Simulation summary

Within r2SCAN+U shifted to the HSE06 gap, BaMn2V2O8 (space group I41/acd) is found to have a refractive index at 589 nm (E ⊥ c) of 2.23 and a real part of the refractive index for E ∥ c at 589 nm of 2.20.

C10H10Cl6N2O2U (space group P-1) was studied in r2SCAN shifted to the HSE06 gap with spin–orbit coupling, where its 589 nm refractive index along an indicatrix axis inclined at 27° to a equals 1.60, its n (λ = 589 nm, E at 49° to b) equals 1.78 and its n (λ = 589 nm, E at 42° to b) equals 1.88.

Within r2SCAN+rVV10 shifted to the HSE06 gap, Cu2MoO7Se (space group P2_1/c) is found to have a n(589 nm) for E ⊥ bc of 2.00, a refractive index n_b at 589 nm of 2.12 and a real part of the refractive index for E ∥ c at 589 nm of 2.18.

V4Ba3S13 (space group C2/c) was studied in r2SCAN+rVV10 shifted to the HSE06 gap, where its 589 nm refractive index along an indicatrix axis inclined at 53° to a equals 3.10, its refractive index (589 nm, 27° from c) equals 3.27 and its refractive index n_b at 589 nm equals 3.38.

Within r2SCAN+rVV10 shifted to the HSE06 gap, K2LiGeBr5 (space group Cmc21) is found to have a n_a(589 nm) of 2.05, a refractive index n_b at 589 nm of 2.02 and a real part of the refractive index for E ∥ c at 589 nm of 1.98.

Within r2SCAN shifted to the HSE06 gap, YS2H (space group P2_1/m) is found to have a n(589 nm) nearly ⊥ ab of 2.34, a refractive index n_b at 589 nm of 2.38 and a 589 nm refractive index along an indicatrix axis inclined at 3° to a of 2.45.

BaSbTe3 (space group P2_12_12_1) was studied in r2SCAN+rVV10 shifted to the HSE06 gap, where its n_a(589 nm) equals 3.73, its refractive index n_b at 589 nm equals 4.14 and its real part of the refractive index for E ∥ c at 589 nm equals 3.86.

HoPrS3 (space group Cmcm) was studied in r2SCAN shifted to the HSE06 gap, where its n_a(589 nm) equals 2.80, its refractive index n_b at 589 nm equals 2.71 and its real part of the refractive index for E ∥ c at 589 nm equals 2.68.